compound	symmetry	case	method	remark	electron band mass [m_0]
CClN	I4mm	-	HSE06+D3	-	1.00
TiCoRb2S4	Fddd	-	r2SCAN+rVV10	-	2.30
Al3In3P2As4	P3m1	-	HSE06 hybrid DFT	-	0.10
HgSnS2	P-3m1	-	DFT-LDA	doubtful: the gap is so narrow that the bands may be inverted	0.30
BiLaMg2O6	R-3	-	mTASK	-	0.78
W2MgO6	Pmn2_1	-	r2SCAN+U	-	1.70
BaMn2O9P2	C2	-	r2SCAN+U	-	49.00
AcIn2NaBr6	R3	-	r2SCAN+rVV10	-	1.60
H5PCl2	Imm2	-	PBEsol+D3	doubtful	0.97
BaLuCuSe2S	Cmcm	-	r2SCAN meta-GGA	-	0.50
RuLu2LiO6	C2/m	-	r2SCAN meta-GGA	doubtful	1.78
C26H20N2O8	P-1	-	r2SCAN+rVV10	-	2.90
TiSrLi2O4	I-42m	-	PBEsol+D3(BJ)	-	2.05
Mg6Te5Se	C2/m	[001], [010] shear strain component = +3.6%	GGA-PBEsol	-	0.23
PbRuNbLi	F-43m	-	DFT-LDA	-	0.40
Cd2MgCaSrBaSb2As2	Cm	(1,1) superlattice	r2SCAN meta-GGA	-	0.38
Pu2GaCsCl8	P2/m	-	r2SCAN+rVV10	-	16.00
Y2Se2S	Immm	-	r2SCAN+rVV10	-	0.45
LuHBrI	P6_3mc	-	rVV10	-	0.68
C6H6CdINO3	P-1	-	r2SCAN+rVV10	-	7.00
NaAg4F5	I4/m	-	r2SCAN meta-GGA	-	0.60
SnZrS4	C2/m	-	r2SCAN+rVV10	-	0.48
FrCuF3	P4/mbm	-	r2SCAN meta-GGA	-	3.70
Hg3UTe2Br6	C2/m	-	r2SCAN+U	-	11.00